{"formula": "Fe2Pd8Bi", "sg": "C2/m", "xc": "r²SCAN", "magnitude of the Fe spin magnetic moment with spin-orbit coupling [Bohr magnetons]": 3.52, "spin contribution to the total magnetic moment with SOC [μB per formula unit]": 8.41}
{"formula": "CrMnFeSb", "sg": "F-43m", "xc": "r²SCAN", "magnitude of the Cr spin magnetic moment with spin-orbit coupling [Bohr magnetons]": 3.10, "magnitude of the Mn spin magnetic moment with spin-orbit coupling [Bohr magnetons]": 3.64, "magnitude of the Fe spin magnetic moment with spin-orbit coupling [Bohr magnetons]": 1.65, "spin contribution to the total magnetic moment with SOC [μB per formula unit]": 2.00}
{"formula": "monoclinic TaMnCa₂O₆", "sg": "P2₁/c, No. 14", "xc": "r²SCAN+U", "magnitude of the Mn spin magnetic moment with spin-orbit coupling [Bohr magnetons]": 3.31}
{"formula": "monoclinic FeMgTlCl₅", "sg": "C2/c, No. 15", "xc": "r²SCAN+U+rVV10", "magnitude of the Fe spin magnetic moment with spin-orbit coupling [Bohr magnetons]": 3.51}
{"formula": "monoclinic NpNa₃Br₆", "sg": "P2₁/c, No. 14", "xc": "r²SCAN+U", "magnitude of the Np spin magnetic moment with spin-orbit coupling [Bohr magnetons]": 3.64, "spin contribution to the total magnetic moment with SOC [μB per formula unit]": 3.88}
{"formula": "rhombohedral MnCaK₂I₆", "sg": "R3̄, No. 148", "xc": "r²SCAN+U+rVV10", "magnitude of the Mn spin magnetic moment with spin-orbit coupling [Bohr magnetons]": 4.63}
{"formula": "monoclinic PbCs₃F₆", "sg": "P2₁/c, No. 14", "xc": "r²SCAN", "magnitude of the Pb spin magnetic moment with spin-orbit coupling [Bohr magnetons]": 0.18}
{"formula": "VCrNiPt", "sg": "Pmmm", "xc": "r²SCAN", "magnitude of the V spin magnetic moment with spin-orbit coupling [Bohr magnetons]": 1.35, "magnitude of the Cr spin magnetic moment with spin-orbit coupling [Bohr magnetons]": 2.63, "spin contribution to the total magnetic moment with SOC [μB per formula unit]": 1.46}
{"formula": "K2ReCl4F2", "sg": "I4/mmm", "xc": "r²SCAN+rVV10", "magnitude of the Re spin magnetic moment with spin-orbit coupling [Bohr magnetons]": 1.32}
{"formula": "cubic Cs₂KCmCl₆", "sg": "Fm3̄m, No. 225", "xc": "r²SCAN+rVV10", "abs(ms) on Cm (SOC) [Bohr magnetons]": 6.48, "spin contribution to the total magnetic moment with SOC [μB per formula unit]": 6.83}
{"formula": "tetragonal Pt₂RhCr", "sg": "P4/mmm, No. 123", "xc": "r²SCAN", "magnitude of the Cr spin magnetic moment with spin-orbit coupling [Bohr magnetons]": 2.90, "magnitude of the Rh spin magnetic moment with spin-orbit coupling [Bohr magnetons]": 0.33, "spin contribution to the total magnetic moment with SOC [μB per formula unit]": 2.40}
{"formula": "monoclinic U₂MnK₂Te₆", "sg": "C2/m, No. 12", "xc": "r²SCAN+rVV10", "magnitude of the Mn spin magnetic moment with spin-orbit coupling [Bohr magnetons]": 4.47, "magnitude of the U spin magnetic moment with spin-orbit coupling [Bohr magnetons]": 2.11, "spin contribution to the total magnetic moment with SOC [μB per formula unit]": 8.82}
{"formula": "monoclinic Pu₃Pa₂ThP₆", "sg": "C2/m, No. 12", "xc": "r²SCAN", "magnitude of the Pu spin magnetic moment with spin-orbit coupling [Bohr magnetons]": 4.51, "spin contribution to the total magnetic moment with SOC [μB per formula unit]": 15.30}